DFT results

- cubic double perovskite Pb$_2$MgWO$_6$, hole transport: HSE06 + SOC thermopower at 300 K for a doping level of 1e+18 cm⁻³ 504 uV/K, thermopower at 300 K for a doping level of 1e+19 cm⁻³ 308 uV/K, thermopower at 300 K for a doping level of 1e+20 cm⁻³ 133 uV/K, thermopower at 300 K for a doping level of 1e+21 cm⁻³ 30 uV/K
- Ca1 Ga2 O6 Te1 (C2/c): r²SCAN atomic volume 13.5 Å³ per atom
- O2 Se1 (Cc): r²SCAN+rVV10 effective mass of electrons 1.80 mₑ
- CuAg2Au9 (P4/mmm): r²SCAN unscreened plasma energy of the conduction electrons 7.83 eV, lowest bare plasma energy over all polarisations 7.71 eV, −ε$_1$/ε$_2$ at 633 nm 4.0, total solar absorptance of an opaque surface 20 %, visible light transmittance of a 10 nm film 55 %, spectral width of the indefinite-permittivity range 0.00 eV
- Rh3S8 (R-3): r²SCAN bulk modulus B 108 GPa
- Ti4IrS8 (C2/m): r²SCAN ρλ along the worst axis 39.8 ×10⁻¹⁶ Ω m²
- X2-Y2SiO5 (C2/c), electrons: r²SCAN + SOC thermopower at 900 K for a doping level of 1e+18 cm⁻³ -581 uV/K, thermopower at 900 K for a doping level of 1e+19 cm⁻³ -384 uV/K, thermopower at 900 K for a doping level of 1e+20 cm⁻³ -197 uV/K, thermopower at 900 K for a doping level of 1e+21 cm⁻³ -69 uV/K
- K1 O3 Rh1 Sr1 (C2/m): r²SCAN Sr 4d PDOS at E$_F$ (states/eV/Sr atom) 0.047, Rh 4d PDOS at E$_F$ (states/eV/Rh atom) 0.94, O 2p PDOS at E$_F$ (states/eV/O atom) 0.22